Calculated properties

Calculations on Sc₅SiTe₄ [I4/m] with HSE06 hybrid DFT yield a unit-cell volume (20 atoms) of 487.1 Å³. With PET-OMat-S (machine-learned potential), we obtain for PtNi₃Cu₂Al₄ [P3m1] a unit-cell volume (Z = 1) of 140.1 Å³. With r²SCAN+rVV10, we obtain for Y6Ge2BiTe3 [C2/m] a unit-cell volume (24 atoms) of 680.4 Å³ and a volume per atom of 28.35 Å³. Calculations on double perovskite Sr₂CrNbO₆ with PBEsol+U (remark: not the ground state) yield a unit-cell volume of 489.3 Å³ and a number of formula units Z of 4.